rubidium dichloroiodide [R-3m, no. 166]; HSE03; lowest zone-center optical phonon frequency (negative if imaginary) 27.81 cm⁻¹
Ni7Co [P-6m2, no. 187]; PBEsol; lowest zone-center optical phonon frequency (negative if imaginary) 140.6 cm⁻¹
RuNb2Ti [F-43m, no. 216], at 9 GPa; N12; lowest zone-center optical phonon frequency (negative if imaginary) 195.5 cm⁻¹
Ba4TeSI2 [P2/m, no. 10]; r2SCAN; lowest zone-center optical phonon frequency (negative if imaginary) 45.16 cm⁻¹
Hf2NbAl [P4/mmm]; MACE-MPA-0 (machine-learned potential); lowest zone-center optical phonon frequency (negative if imaginary) 91.59 cm⁻¹
calcium thioaluminate [P-42m, no. 111]; LDA; lowest zone-center optical phonon frequency (negative if imaginary) 91.58 cm⁻¹
ZrCaSb [P4/nmm, no. 129]; PET-OMat-S (machine-learned potential); lowest zone-center optical phonon frequency (negative if imaginary) 89.45 cm⁻¹
RbNbO3 [R3m]; PBEsol; lowest zone-center optical phonon frequency (negative if imaginary) 161.2 cm⁻¹
rutile stannic oxide, -3.6% biaxial strain in the (100) plane, other dimensions held; PET-OMat-S+D3(BJ) (machine-learned potential); lowest zone-center optical phonon frequency (negative if imaginary) 117.3 cm⁻¹
Si4C3Ge [I-42m], -0.5% uniaxial strain along [110]; PBEsol; lowest zone-center optical phonon frequency (negative if imaginary) 207.5 cm⁻¹
CsPSSe2 [Immm], -0.8% uniaxial strain along [100]; r2SCAN; lowest zone-center optical phonon frequency (negative if imaginary) 28.14 cm⁻¹
Sn16Sr7Ba [Pm, no. 6]; PET-OMat-S (machine-learned potential); lowest zone-center optical phonon frequency (negative if imaginary) 19.29 cm⁻¹
SiBr2Cl [C2/m]; MACE-MPA-0+D3(BJ) (machine-learned potential); lowest zone-center optical phonon frequency (negative if imaginary) 27.99 cm⁻¹
CdPt3 [Pm-3m, no. 221], +1.6% biaxial strain in the (001) plane, other dimensions held; PET-MAD-S 1.6 (machine-learned potential); lowest zone-center optical phonon frequency (negative if imaginary) 95.16 cm⁻¹
ZnFr4P2 [R-3m, no. 166]; r2SCAN; lowest zone-center optical phonon frequency (negative if imaginary) 27.48 cm⁻¹
C2INO [P-1, no. 2]; PET-OMat-S+D3(BJ) (machine-learned potential); lowest zone-center optical phonon frequency (negative if imaginary) 51.23 cm⁻¹